Computed values

## hexagonal LuIn3C3 (No. 194)
r²SCAN results
ΔE_f: 0.35 eV per atom

## orthorhombic LaBiSb (No. 63)
r2SCAN+rVV10 results
ΔE_f: -0.93 eV per atom

## Sc3RuRh2Al3 (P-62m)
r²SCAN results
ΔE_f: -0.82 eV per atom

## monoclinic Cs2ThBr2I4 (No. 12)
r2SCAN+D3(BJ)-ATM+SOC results
ΔE_f: -2.01 eV per atom

## Al3O (P6322)
r²SCAN results
ΔE_f: -0.59 eV per atom

## trigonal Pb3Mn5S8 (No. 156)
PET-OMat-S (machine-learned potential) results
remark: not the ground state
ΔE_f: -0.46 eV per atom

## TlIn2F7 (Cmmm)
r²SCAN results
ΔE_f: -2.67 eV per atom

## trigonal MgCuInSn (No. 156)
r2SCAN+SOC results
ΔE_f: -0.06 eV per atom

## cubic ScHfCoRu (No. 216)
r²SCAN results
ΔE_f: -0.57 eV per atom

## monoclinic Ag2Li2TiS4 (No. 8)
MS-B86bl results
remark: doubtful: it includes the strain energy of another functional's geometry
ΔE_f: -0.87 eV per atom

## trigonal VSi5C6 (No. 156)
HSE06 results
ΔE_f: -0.19 eV per atom

## cubic Ti3Zn3O (No. 227)
r²SCAN results
ΔE_f: -1.03 eV per atom

## NaMnCl4 (C2/c)
r2SCAN+rVV10 results
ΔE_f: -1.65 eV per atom

## orthorhombic In2Al3As2Sb3 (No. 44)
r²SCAN results
ΔE_f: -0.33 eV per atom

## trigonal KPtAtO6 (No. 149)
r²SCAN results
ΔE_f: -0.68 eV per atom

## hexagonal Mo4AlGeC2 (No. 187)
r²SCAN results
ΔE_f: -0.14 eV per atom

## BaGa4O7 (Pmn21)
SevenNet-l3i5 (machine-learned potential) results
ΔE_f: -2.06 eV per atom

## monoclinic Cs2NaTl3Cl6 (No. 12)
r2SCAN+rVV10 results
ΔE_f: -1.69 eV per atom

## orthorhombic YSi2N3 (No. 46)
r²SCAN results
ΔE_f: -1.38 eV per atom

## C26H38Cl2N2O4Ru2 (P-1)
r2SCAN+rVV10 results
ΔE_f: -0.22 eV per atom

## WxTe1−xS2 (x = 0.641) (No. 160), random substitutional alloy
r2SCAN+rVV10 results
remark: The cell didn't keep the structure that is given, since its atoms moved up to 0.9 Å from their sites, so its values are those of a distorted form
ΔE_f: -0.34 eV per atom

## tetragonal HfZrTaO6 (No. 107)
r2SCAN+rVV10 results
remark: doubtful: it includes the strain energy of another functional's geometry
ΔE_f: -3.44 eV per atom

## La2NiCu (P21/m)
r²SCAN results
ΔE_f: -0.21 eV per atom

## tetragonal CoNi5 (No. 123)
PET-OMat-S (machine-learned potential) results
ΔE_f: 0.00 eV per atom

## monoclinic Rb2KEuI6 (No. 12)
r2SCAN+rVV10 results
ΔE_f: -1.56 eV per atom

## ilmenite-type ZnGeO3 (R-3)
PBEsol results
ΔE_f: -1.65 eV per atom

## monoclinic Te3Se (No. 12)
r2SCAN+rVV10 results
ΔE_f: 0.08 eV per atom

## monoclinic Rb5N2I4 (No. 10)
r2SCAN+rVV10 results
ΔE_f: -1.29 eV per atom

## YbNi4Au (F-43m)
LDA results
remark: doubtful
ΔE_f: -0.34 eV per atom

## Li2Sn5Cl12 (C2/m)
r2SCAN+rVV10 results
ΔE_f: -1.36 eV per atom

## monoclinic Cd3Zn2STe4 (No. 8)
r2SCAN+rVV10 results
remark: doubtful: it includes the strain energy of another functional's geometry
ΔE_f: -0.57 eV per atom

## CaCo2SiP (I4mm)
LDA results
ΔE_f: -0.90 eV per atom